Simulation summary

When 67.5HfO2·20.5Ta2O5·12BaO glass is calculated with r²SCAN+rVV10 (remark: a learned potential made the glass), the c_v (harmonic, 100 K) is 0.123 J/g·K, the c_v (harmonic, 150 K) is 0.178 J/g·K, the c_v (harmonic, 200 K) is 0.221 J/g·K, the c_v (harmonic, 250 K) is 0.254 J/g·K, the c_v (harmonic, 300 K) is 0.278 J/g·K and the c_v (harmonic, 400 K) is 0.309 J/g·K.

When amorphous Si30Ge18Te36Se16 is calculated with r²SCAN+rVV10 (remark: a learned potential made the glass), the c_v (harmonic, 100 K) is 0.195 J/g·K, the c_v (harmonic, 150 K) is 0.237 J/g·K, the c_v (harmonic, 200 K) is 0.261 J/g·K, the c_v (harmonic, 250 K) is 0.276 J/g·K, the c_v (harmonic, 300 K) is 0.285 J/g·K and the c_v (harmonic, 400 K) is 0.296 J/g·K.

We ran r²SCAN+rVV10 on 61.7ZrO2·23.5La2O3·14.8SiO2 glass (remark: a learned potential made the glass) and found that its c_v (harmonic, 500 K) is 0.481 J/g·K and its c_v (harmonic, 600 K) is 0.496 J/g·K.

When 44.9Ta2O5·55.1SiO2 glass is calculated with r²SCAN+rVV10 (remark: a learned potential made the glass), the c_v (harmonic, 500 K) is 0.435 J/g·K and the c_v (harmonic, 600 K) is 0.456 J/g·K.

When 83.7SnO2·16.3Al2O3 glass is calculated with r²SCAN+rVV10 (remark: a learned potential made the glass), the c_v (harmonic, 500 K) is 0.509 J/g·K and the c_v (harmonic, 600 K) is 0.529 J/g·K.

We ran r²SCAN+rVV10 on amorphous Ge40Ga26Se34 (remark: a learned potential made the glass) and found that its c_v (harmonic, 100 K) is 0.221 J/g·K, its c_v (harmonic, 150 K) is 0.272 J/g·K, its c_v (harmonic, 200 K) is 0.297 J/g·K, its c_v (harmonic, 250 K) is 0.310 J/g·K, its c_v (harmonic, 300 K) is 0.318 J/g·K and its c_v (harmonic, 400 K) is 0.326 J/g·K.

We ran r²SCAN+rVV10 on Si0.78B0.13Ca0.09O0.395N0.967 glass (remark: a learned potential made the glass) and found that its c_v (harmonic, 500 K) is 0.970 J/g·K and its c_v (harmonic, 600 K) is 1.04 J/g·K.

When Zr76Cu24 glass is calculated with r²SCAN (remark: a learned potential made the glass), the c_v (harmonic, 100 K) is 0.215 J/g·K, the c_v (harmonic, 150 K) is 0.254 J/g·K, the c_v (harmonic, 200 K) is 0.271 J/g·K, the c_v (harmonic, 250 K) is 0.279 J/g·K, the c_v (harmonic, 300 K) is 0.284 J/g·K and the c_v (harmonic, 400 K) is 0.288 J/g·K.

When amorphous Hf83Pb12Si5 oxide is calculated with r²SCAN+rVV10 (remark: a learned potential made the glass), the c_v (harmonic, 500 K) is 0.315 J/g·K and the c_v (harmonic, 600 K) is 0.325 J/g·K.

When 88.9ZnO·8.3Al2O3·2.8In2O3 glass is calculated with r²SCAN+rVV10 (remark: a learned potential made the glass), the c_v (harmonic, 100 K) is 0.236 J/g·K, the c_v (harmonic, 150 K) is 0.336 J/g·K, the c_v (harmonic, 200 K) is 0.413 J/g·K, the c_v (harmonic, 250 K) is 0.470 J/g·K, the c_v (harmonic, 300 K) is 0.511 J/g·K and the c_v (harmonic, 400 K) is 0.563 J/g·K.

We ran r²SCAN+rVV10 on amorphous Ge17Ag10S73 (remark: a learned potential made the glass) and found that its c_v (harmonic, 100 K) is 0.289 J/g·K, its c_v (harmonic, 150 K) is 0.371 J/g·K, its c_v (harmonic, 200 K) is 0.423 J/g·K, its c_v (harmonic, 250 K) is 0.456 J/g·K, its c_v (harmonic, 300 K) is 0.477 J/g·K and its c_v (harmonic, 400 K) is 0.500 J/g·K.

We ran r²SCAN on Fe61Co16Si11B12 glass (remark: a learned potential made the glass) and found that its c_v (harmonic, 100 K) is 0.236 J/g·K, its c_v (harmonic, 150 K) is 0.336 J/g·K, its c_v (harmonic, 200 K) is 0.395 J/g·K, its c_v (harmonic, 250 K) is 0.431 J/g·K, its c_v (harmonic, 300 K) is 0.454 J/g·K and its c_v (harmonic, 400 K) is 0.480 J/g·K.

When amorphous Ge32Se68 is calculated with r²SCAN+rVV10 (remark: a learned potential made the glass), the c_v (harmonic, 500 K) is 0.317 J/g·K and the c_v (harmonic, 600 K) is 0.319 J/g·K.

When Si0.86Y0.14O0.397N1.022 glass is calculated with r²SCAN+rVV10 (remark: a learned potential made the glass), the c_v (harmonic, 100 K) is 0.179 J/g·K, the c_v (harmonic, 150 K) is 0.311 J/g·K, the c_v (harmonic, 200 K) is 0.429 J/g·K, the c_v (harmonic, 250 K) is 0.532 J/g·K, the c_v (harmonic, 300 K) is 0.617 J/g·K and the c_v (harmonic, 400 K) is 0.745 J/g·K.

We ran r²SCAN+rVV10 on Si28C72 glass (mass density 2.176 g cm⁻³) (remark: a learned potential made the glass) and found that its c_v (harmonic, 100 K) is 0.203 J/g·K, its c_v (harmonic, 150 K) is 0.370 J/g·K, its c_v (harmonic, 200 K) is 0.526 J/g·K, its c_v (harmonic, 250 K) is 0.663 J/g·K, its c_v (harmonic, 300 K) is 0.780 J/g·K and its c_v (harmonic, 400 K) is 0.963 J/g·K.

We ran r²SCAN+rVV10 on amorphous Ga74Al26 oxide (remark: a learned potential made the glass) and found that its c_v (harmonic, 100 K) is 0.200 J/g·K, its c_v (harmonic, 150 K) is 0.314 J/g·K, its c_v (harmonic, 200 K) is 0.408 J/g·K, its c_v (harmonic, 250 K) is 0.482 J/g·K, its c_v (harmonic, 300 K) is 0.538 J/g·K and its c_v (harmonic, 400 K) is 0.612 J/g·K.

When 71.6HfO2·17.9ZrO2·5.3Al2O3·5.3SiO2 glass is calculated with r²SCAN+rVV10 (remark: a learned potential made the glass), the c_v (harmonic, 500 K) is 0.377 J/g·K and the c_v (harmonic, 600 K) is 0.390 J/g·K.

We ran r²SCAN+rVV10 on amorphous Si61P25Al14 oxide (remark: a learned potential made the glass; the cells have voids) and found that its c_v (harmonic, 100 K) is 0.264 J/g·K, its c_v (harmonic, 150 K) is 0.412 J/g·K, its c_v (harmonic, 200 K) is 0.539 J/g·K, its c_v (harmonic, 250 K) is 0.645 J/g·K, its c_v (harmonic, 300 K) is 0.735 J/g·K and its c_v (harmonic, 400 K) is 0.872 J/g·K.

When Fe69Ni16B15 glass is calculated with r²SCAN (remark: a learned potential made the glass), the c_v (harmonic, 500 K) is 0.477 J/g·K and the c_v (harmonic, 600 K) is 0.484 J/g·K.

When 55.1Al2O3·31.8Sc2O3·13.1HfO2 glass is calculated with r²SCAN+rVV10 (remark: a learned potential made the glass), the c_v (harmonic, 500 K) is 0.792 J/g·K and the c_v (harmonic, 600 K) is 0.828 J/g·K.

We ran r²SCAN on amorphous Co65B19Nb16 (remark: a learned potential made the glass) and found that its c_v (harmonic, 500 K) is 0.427 J/g·K and its c_v (harmonic, 600 K) is 0.434 J/g·K.

We ran r²SCAN+rVV10 on amorphous La71Zr29 oxide (remark: a learned potential made the glass) and found that its c_v (harmonic, 100 K) is 0.175 J/g·K, its c_v (harmonic, 150 K) is 0.251 J/g·K, its c_v (harmonic, 200 K) is 0.303 J/g·K, its c_v (harmonic, 250 K) is 0.338 J/g·K, its c_v (harmonic, 300 K) is 0.361 J/g·K and its c_v (harmonic, 400 K) is 0.390 J/g·K.

We ran r²SCAN+rVV10 on amorphous Al39B22Ca20Si19 oxide (remark: a learned potential made the glass) and found that its c_v (harmonic, 500 K) is 0.997 J/g·K and its c_v (harmonic, 600 K) is 1.06 J/g·K.

When amorphous Fe56B24Ta20 is calculated with r²SCAN (remark: a learned potential made the glass), the c_v (harmonic, 100 K) is 0.163 J/g·K, the c_v (harmonic, 150 K) is 0.225 J/g·K, the c_v (harmonic, 200 K) is 0.263 J/g·K, the c_v (harmonic, 250 K) is 0.288 J/g·K, the c_v (harmonic, 300 K) is 0.304 J/g·K and the c_v (harmonic, 400 K) is 0.324 J/g·K.

When Si23C59N18 glass (mass density 2.581 g cm⁻³) is calculated with r²SCAN+rVV10 (remark: a learned potential made the glass), the c_v (harmonic, 500 K) is 1.09 J/g·K and the c_v (harmonic, 600 K) is 1.20 J/g·K.

When 54ZnO·46SnO2 glass is calculated with r²SCAN+rVV10 (remark: a learned potential made the glass), the c_v (harmonic, 100 K) is 0.187 J/g·K, the c_v (harmonic, 150 K) is 0.273 J/g·K, the c_v (harmonic, 200 K) is 0.338 J/g·K, the c_v (harmonic, 250 K) is 0.387 J/g·K, the c_v (harmonic, 300 K) is 0.421 J/g·K and the c_v (harmonic, 400 K) is 0.465 J/g·K.

We ran r²SCAN+rVV10 on 33.3Ta2O5·48.5HfO2·18.2Y2O3 glass (remark: a learned potential made the glass) and found that its c_v (harmonic, 500 K) is 0.359 J/g·K and its c_v (harmonic, 600 K) is 0.371 J/g·K.

When Ge13Sb17Te59Se11 glass is calculated with r²SCAN+rVV10 (remark: a learned potential made the glass), the c_v (harmonic, 100 K) is 0.177 J/g·K, the c_v (harmonic, 150 K) is 0.197 J/g·K, the c_v (harmonic, 200 K) is 0.206 J/g·K, the c_v (harmonic, 250 K) is 0.210 J/g·K, the c_v (harmonic, 300 K) is 0.213 J/g·K and the c_v (harmonic, 400 K) is 0.215 J/g·K.

When 32.8B2O3·50.7SiO2·16.4Na2O glass is calculated with r²SCAN+rVV10 (remark: a learned potential made the glass), the c_v (harmonic, 100 K) is 0.356 J/g·K, the c_v (harmonic, 150 K) is 0.514 J/g·K, the c_v (harmonic, 200 K) is 0.645 J/g·K, the c_v (harmonic, 250 K) is 0.755 J/g·K, the c_v (harmonic, 300 K) is 0.849 J/g·K and the c_v (harmonic, 400 K) is 0.997 J/g·K.

We ran r²SCAN+rVV10 on 75In2O3·25Ga2O3 glass (remark: a learned potential made the glass) and found that its c_v (harmonic, 100 K) is 0.173 J/g·K, its c_v (harmonic, 150 K) is 0.250 J/g·K, its c_v (harmonic, 200 K) is 0.309 J/g·K, its c_v (harmonic, 250 K) is 0.352 J/g·K, its c_v (harmonic, 300 K) is 0.383 J/g·K and its c_v (harmonic, 400 K) is 0.422 J/g·K.

When As50Te16Se34 glass is calculated with r²SCAN+rVV10 (remark: a learned potential made the glass), the c_v (harmonic, 500 K) is 0.289 J/g·K and the c_v (harmonic, 600 K) is 0.291 J/g·K.

We ran r²SCAN+rVV10 on amorphous Ti59La41 oxide (remark: a learned potential made the glass) and found that its c_v (harmonic, 100 K) is 0.199 J/g·K, its c_v (harmonic, 150 K) is 0.298 J/g·K, its c_v (harmonic, 200 K) is 0.374 J/g·K, its c_v (harmonic, 250 K) is 0.429 J/g·K, its c_v (harmonic, 300 K) is 0.469 J/g·K and its c_v (harmonic, 400 K) is 0.520 J/g·K.